{"compound": "rhombohedral ZnSiN₂", "space_group": "R3m, rhombohedral", "method": "GGA-PBEsol", "volume of the conventional unit cell (hexagonal axes) [Å³]": 125.6, "number of atoms in the cell": 12}
{"compound": "cubic Al₄PN₃", "space_group": "Pm3̄m, cubic", "method": "PET-OMat-S (machine-learned potential)", "unit-cell volume [Å³]": 84.97, "number of formula units Z": 1, "volume per atom [Å³]": 10.62}